Computed values

rhombohedral Ni3Si4 (space group R-3m, rhombohedral) by DFT (r2SCAN) => electronic density of states near the Fermi level (within about 0.4 eV) 0.299 states/eV per atom
cubic Ac3NSn (space group Pm-3m, cubic) by r2SCAN+rVV10 => N_6d(EF) of Ac in states/(eV·Ac atom) 0.71, N_5f(EF) of Ac in states/(eV·Ac atom) 0.11, N_5s(EF) of Sn in states/(eV·Sn atom) 0.017, N_5p(EF) of Sn in states/(eV·Sn atom) 0.18, N_2p(EF) of N in states/(eV·N atom) 0.056
Co4PtNi (space group P6/mmm) by PBEsol+DMFT => calculated E_gap 0.0 eV
La2FeCuN (space group P4/mmm) by DFT (r2SCAN) => electric field gradient Vzz at Cu 0.78 ×10²¹ V/m², ηQ(Cu) 0.00, magnitude of CQ(Cu) 4.15 MHz, highest NQR transition frequency for Cu 2.07 MHz, electric field gradient Vzz at N -0.64 ×10²¹ V/m², ηQ(N) 0.00
Fe2Al3 (space group I4/mmm) by DFT (r2SCAN) => interband imaginary permittivity ε″ at 0.5 eV 25, interband imaginary permittivity ε″ at 0.75 eV 17, interband imaginary permittivity ε″ at 1 eV 15, interband imaginary permittivity ε″ at 1.25 eV 14, interband imaginary permittivity ε″ at 1.5 eV 21, interband imaginary permittivity ε″ at 2 eV 16
Ba2As2O7 (space group Imma) by r2SCAN+D3(BJ) => calculated E_gap 0.9 eV
hexagonal BaRh3Sn2 (space group P6/mmm, hexagonal), -2% (11-20) biaxial strain by DFT (PBEsol) => volume per atom 20 Å3/atom
tetragonal Sn6SrY (space group P4/mmm, tetragonal), 119Sn Mössbauer spectrum by DFT (r2SCAN) => mean IS (vs. CaSnO3 or SnO2) 2.54 mm/s
orthorhombic Mo2O5 (space group Pmmn, orthorhombic) by r2SCAN+U+rVV10 => formation enthalpy -1.9 eV atom⁻¹
rhombohedral AuGaMg4 (space group R-3m, rhombohedral) by DFT (r2SCAN) => N_5d(EF) of Au in states/(eV·Au atom) 0.023, N_4s(EF) of Ga in states/(eV·Ga atom) 0.048, N_4p(EF) of Ga in states/(eV·Ga atom) 0.80
B20 CoSi (space group P213) by hybrid DFT (HSE06) => formation enthalpy -0.3 eV atom⁻¹; vs measured: formation enthalpy -95.9 kJ/mol, or -0.497 eV/atom (298 K)
Cd2SeTe (space group P4/nmm) by DFT (LDA) => electronic density of states near the Fermi level (within about 0.2 eV) 0.400 states/eV per atom
tetragonal CrFeO6Te (space group P42nm, tetragonal) by r2SCAN+U and HSE06 (remark: signs depend on the cell's orientation) => piezoelectric coefficient d15 2.0 pC/N, piezoelectric coefficient d31 0.9 pC/N, piezoelectric coefficient d33 -1.2 pC/N
Sc5As4Te (space group Immm) by DFT (r2SCAN) => mean Bader charge on scandium atoms 1.66 e, mean Bader charge on arsenic atoms -1.74 e, mean Bader charge on tellurium atoms -1.30 e
trigonal BaNbS6Ta (space group P3, trigonal) by r2SCAN+rVV10 shifted to the HSE06 gap => calculated absorption onset relative to the band gap 0.22 eV, photon energy hν at the 10 per micron onset of direct absorption 2.10 eV, direct contribution to the absorption coefficient at 589 nm 10 per μm, ideal PCE at 0.5 μm absorber thickness (direct transitions only) 19.6 %
PdTi2Se4 (space group C2/m) by DFT (r2SCAN) (remark: metallic, and in good metals electrons carry most of the heat) => K/μ 2.37, speed of longitudinal sound waves 4.36 km/s, shear wave velocity 2.27 km/s, Debye sound velocity vD 2.53 km/s, Debye temperature 278 K, minimum lattice thermal conductivity κ_min 0.67 W/(m K)
monoclinic Cr2Na3S6Ti (space group C2/m, monoclinic) by DFT (r2SCAN) => max. atomic-sphere spin moment ms 2.75 μ_B
monoclinic Ag2In4Sc3 (space group C2/m, monoclinic) by DFT (r2SCAN) => ρλ figure of merit along the worst transport axis 21.0 ×10⁻¹⁶ Ω m², current spin polarisation P -6 %
tetragonal AuIn2Ti (space group P4/mmm, tetragonal) by LAK => formation enthalpy -0.2 eV atom⁻¹
hexagonal InRhZr (space group P-62m, hexagonal) by DFT (r2SCAN) => unscreened Drude plasma energy 2.56 eV, lowest principal unscreened plasma frequency 2.07 eV, energy of the lowest-lying plasmon 13.51 eV, solar absorptance at zero transmittance 47 %, visible light transmission (VLT) through a 10 nm film 17 %, hyperbolic window width 0.00 eV
monoclinic BrClCu (space group P2/m, monoclinic) by OFR2 => net magnetic moment μ 0.2 μ_B/atom
Ge/MgS0.9375Se0.0625 heterojunction, strained to GaAs (110) by HSE06+SOC => hole barrier from the first layer into the second layer 3.148 eV, calculated band gap of the first layer 0.711 eV, calculated band gap of the second layer 4.340 eV
Al2B (space group P-3m1) by HISS => calculated E_gap 0.0 eV
In4GaS6 (space group Cc) by r2SCAN+rVV10 => electric field gradient Vzz at Ga 2.40 ×10²¹ V/m², ηQ(Ga) 0.25, magnitude of CQ(Ga) 9.92 MHz, highest NQR transition frequency for Ga 5.01 MHz